DFT results

rVV10 predicts that ordered Ta3Te1.5S0.5 [Amm2, #38] ([010] axis strained by -3%, remaining dimensions unchanged) (remark: without LO-TO splitting) has a highest-frequency Γ mode without LO–TO splitting of 282 cm-1.
HSE06+D3(BJ) predicts that TiPtS4 [P-3m1] (on the lattice of TiPtSe4) (remark: without LO-TO splitting) has a highest-frequency Γ mode without LO–TO splitting of 354 cm-1.
SevenNet-0 (machine-learned potential) gives Tl2BiOF5 [I4mm, #107] (remark: without LO-TO splitting) a highest-frequency Γ mode without LO–TO splitting of 616 cm-1.
r2SCAN+U predicts that Li3Co2GaO6 [C2/m] (remark: without LO-TO splitting) has a highest-frequency Γ mode without LO–TO splitting of 608 cm-1.
r2SCAN meta-GGA gives GaAl2N3 [Cmc21] (remark: without LO-TO splitting) a highest-frequency Γ mode without LO–TO splitting of 740 cm-1.
BLYP predicts that HfAg2 intermetallic [P4/nmm, #129] (remark: without LO-TO splitting) has a highest-frequency Γ mode without LO–TO splitting of 154 cm-1.
r2SCAN+D3(BJ) predicts that C8H18N2O4 [C2/m] (at 2 GPa) (remark: without LO-TO splitting) has a highest-frequency Γ mode without LO–TO splitting of 3162 cm-1.
DFT (PBEsol) gives PtCo2Pd intermetallic [P4mm, #99] (remark: without LO-TO splitting) a highest-frequency Γ mode without LO–TO splitting of 263 cm-1.
SevenNet-l3i5 (machine-learned potential) gives Sr2ZnSe2F2 [P-4m2, #115] (remark: without LO-TO splitting) a highest-frequency Γ mode without LO–TO splitting of 291 cm-1.
r2SCAN+U+rVV10 predicts that C4H6Mn2O6 [P21/c] (remark: without LO-TO splitting) has a highest-frequency Γ mode without LO–TO splitting of 3794 cm-1.
PET-OMat-S (machine-learned potential) predicts that CuAgHgSnSe2Te2 [C2, #5] (+1.6% (010) biaxial strain, out-of-plane dimension fixed) (remark: without LO-TO splitting) has a highest-frequency Γ mode without LO–TO splitting of 182 cm-1.
HSE06 hybrid DFT predicts that tantalum germanide (TaGe) [Fm-3m, #225] (remark: without LO-TO splitting) has a highest-frequency Γ mode without LO–TO splitting of 246 cm-1.